DFT results

tetragonal Cu3Y2Ca in P4/mmm | DFT (r2SCAN) | compression modulus: 60 GPa
cubic AlTiSr2O6 in Fm-3m | MACE-MPA-0 (machine-learned potential) | compression modulus: 152 GPa
tetragonal Pt10Lu2AsP in I4/mmm | PET-MAD-S 1.6 (machine-learned potential) | compression modulus: 172 GPa
rhombohedral Sc2MgO in R-3m | SevenNet-l3i5 (machine-learned potential) | compression modulus: 115 GPa
orthorhombic Sn4IrRhBa2 in Amm2 | DFT (r2SCAN) | compression modulus: 62 GPa
rhombohedral VTaC2 in R-3m | DFT (r2SCAN) | compression modulus: 291 GPa
cubic Mn4MoTi in F-43m | DFT (r2SCAN) | compression modulus: 102 GPa
tetragonal In2Rh2Ca in P4/mbm | DFT (r2SCAN) | compression modulus: 115 GPa
stannite SnHgCu2S4 | DFT (r2SCAN) | compression modulus: 71 GPa
tetragonal KH4F5 in I41/a | DFT (r2SCAN) | compression modulus: 14 GPa
Sc2HfAs2 in P4/mbm | DFT (r2SCAN) | compression modulus: 105 GPa
monoclinic Pd3NiTi2ZrAs4 in Pm | DFT (r2SCAN) | compression modulus: 139 GPa
trigonal Cd3MgTeS3 in P3m1 | r²SCAN+rVV10 | compression modulus: 55 GPa
tetragonal GaInCu2S4 in I-4 | r²SCAN+rVV10 | compression modulus: 83 GPa
monoclinic MgSiO3 in P21/m | SevenNet-0+D3(BJ) (machine-learned potential) | compression modulus: 67 GPa [experiment: MgSiO3 (perovskite, Pnma): bulk modulus = 266 GPa (300 K)]
monoclinic MgSb4Se7 in C2/m | r²SCAN+rVV10 | compression modulus: 32 GPa